Computed values

- Au2 Ga3 Mg3 Pt1 (space group P$\bar{6}$2m): r²SCAN elastic constant (C11) 152 GPa, elastic constant (C12) 88.2 GPa, elastic constant (C13) 80.6 GPa, elastic constant (C33) 88.3 GPa, elastic constant (C44) 43.2 GPa
- Cu1 Ga1 Pt4 (space group C2/m): r²SCAN elastic constant (C11) 290 GPa, elastic constant (C12) 194 GPa, elastic constant (C13) 199 GPa, elastic constant (C22) 368 GPa, elastic constant (C23) 143 GPa, elastic constant (C33) 367 GPa
- Au3 Rb2 (space group Immm): r²SCAN elastic constant (C44) 11.6 GPa, elastic constant (C55) 7.1 GPa, elastic constant (C66) 22.6 GPa
- Ca2 Ga4 Ir3 Pt1 (space group P$\bar{4}$m2): r²SCAN elastic constant (C11) 174 GPa, elastic constant (C12) 88.4 GPa, elastic constant (C13) 121 GPa, elastic constant (C33) 188 GPa, elastic constant (C44) 34.9 GPa, elastic constant (C66) 42.9 GPa